First-principles data

According to r2SCAN, Ca2Ge3O8 (C2/m) has a unit-cell volume (Z = 2) of 303.4 Å³ and a volume per atom of 11.67 Å³. At the PBEsol level, MgHf3C (Pm-3m) (remark: doubtful: two programs disagree under PBEsol) shows a unit-cell volume of 91.13 Å³, a number of atoms in the cell of 5 and a volume per atom of 18.23 Å³.